Computed values

[r2SCAN] Cr₄AlS₈ (No. 216): magnetic moment = 11.00 μB/formula unit
[r²SCAN+rVV10] BeCl₂ (No. 122): magnetic moment = 0.00 μB/formula unit
[r²SCANh] PtYSb (No. 216): magnetic moment = 0.00 μB/formula unit
[r2SCAN] Hf₂SrNa₂N₄ (No. 166): magnetic moment = 0.00 μB/formula unit
[r2SCAN] InBiCs₂F₆ (No. 12): magnetic moment = 0.00 μB/formula unit
[B3PW91] FeCaOTe (No. 11): magnetic moment = 0.00 μB/formula unit
[r2SCAN] Pb₄GaCs₃ (No. 36): magnetic moment = 0.00 μB/formula unit
[r²SCAN+rVV10] IrLaAs (No. 198): magnetic moment = 0.00 μB/formula unit